Q: What does optB88-vdW give for Sn3SSe5 in P3m1?
A: The cell volume V is 240.4 Å³ and the number of atoms in the cell is 9.

Q: What does DFT-r2SCAN give for Os3Hf2Si in P6_3/mmc?
A: The cell volume V (Z = 2) is 191.9 Å³ and the volume per atom is 15.99 Å³.

Task: estimate the PET-OMat-S (machine-learned potential) result for beta-iron monoboride in Pnma.
Answer: cell volume V 63.75 Å³ and number of atoms in the cell 8

Q: What does DFT-r2SCAN give for CrTiN2 in C2/m?
A: The cell volume V (Z = 2) is 73.40 Å³.